DFT-r2SCAN gives La2IrSn in P21/m an orbital-resolved DOS at EF for La 5d (eV⁻¹ per La atom) of 0.61, an orbital-resolved DOS at EF for La 4f (eV⁻¹ per La atom) of 0.090, an orbital-resolved DOS at EF for Ir 5d (eV⁻¹ per Ir atom) of 0.29, an orbital-resolved DOS at EF for Sn 5s (eV⁻¹ per Sn atom) of 0.031 and an orbital-resolved DOS at EF for Sn 5p (eV⁻¹ per Sn atom) of 0.91.
DFT-r2SCAN gives AgAu3Zn5 in P6_3/mcm an orbital-resolved DOS at EF for Ag 4d (eV⁻¹ per Ag atom) of 0.025, an orbital-resolved DOS at EF for Au 5d (eV⁻¹ per Au atom) of 0.038 and an orbital-resolved DOS at EF for Zn 3d (eV⁻¹ per Zn atom) of 0.004.